| Formula | Space group | Functional | Barrier height for polarisation switching, upper bound [meV per atom] | Polar double-well depth (upper bound) [meV per atom] | Upper bound on the ideal switching field [MV/cm] | Total-energy difference E(nonpolar reference) − E(polar) [meV per atom] |
|---|---|---|---|---|---|---|
| Ca2In2O5 | Ima2 | r2SCAN | 61.0 | 35.5 | 21.8 | 61.0 |